DFT results

Crystal  Space group  Theory  Result
CsKCd₂BiSb  P3m1  r2SCAN+rVV10  absolute value of eQV_zz/h at the potassium nucleus 0.146 MHz; max. NQR freq. (K) 0.073 MHz; electric field gradient Vzz at Bi -41.3 ×10²¹ V/m²; asymmetry parameter of the electric field gradient at Bi 0.00; absolute value of eQV_zz/h at the bismuth nucleus 421 MHz; max. NQR freq. (Bi) 70.2 MHz
Ca₂CoRu₃B₄  P4̄m2  r²SCAN  absolute value of eQV_zz/h at the cobalt nucleus 6.80 MHz; max. NQR freq. (Co) 1.46 MHz
SrMgTe2  Pnma  r2SCAN+rVV10  absolute value of eQV_zz/h at the magnesium nucleus 4.05 MHz; max. NQR freq. (Mg) 1.08 MHz
Sr₂CaAu₂  P4/mbm  r²SCAN  absolute value of eQV_zz/h at the calcium nucleus 1.39 MHz; max. NQR freq. (Ca) 0.298 MHz
La₂Pd₄Pt₂Ge  I4/mmm  r²SCAN  absolute value of eQV_zz/h at the palladium nucleus 137 MHz; max. NQR freq. (Pd) 40.6 MHz; electric field gradient Vzz at Ge -2.39 ×10²¹ V/m²; asymmetry parameter of the electric field gradient at Ge 0.00; absolute value of eQV_zz/h at the germanium nucleus 11.3 MHz; max. NQR freq. (Ge) 1.88 MHz
NiPd14Zn  Amm2  r²SCAN  absolute value of eQV_zz/h at the zinc nucleus 5.13 MHz; max. NQR freq. (Zn) 1.48 MHz
Sc₃Ru₃AlGe₂  P6̄2m  r²SCAN  absolute value of eQV_zz/h at the ruthenium nucleus 66.9 MHz; max. NQR freq. (Ru) 20.0 MHz; electric field gradient Vzz at Al -0.20 ×10²¹ V/m²; asymmetry parameter of the electric field gradient at Al 0.00; absolute value of eQV_zz/h at the aluminum nucleus 0.705 MHz; max. NQR freq. (Al) 0.212 MHz
CsKVCl6  Cm  r2SCAN+U+rVV10  absolute value of eQV_zz/h at the potassium nucleus 0.607 MHz; max. NQR freq. (K) 0.331 MHz; electric field gradient Vzz at V 9.65 ×10²¹ V/m²; asymmetry parameter of the electric field gradient at V 0.10; absolute value of eQV_zz/h at the vanadium nucleus 12.1 MHz; max. NQR freq. (V) 2.60 MHz